rev-vdW-DF2 gives FeCo2Si [Fm-3m] a net moment per formula unit of 5.38 μB.
r2SCAN+rVV10 predicts that AlRbGe2Te6 [P1] has a total spin moment of 0.00 μB/formula unit.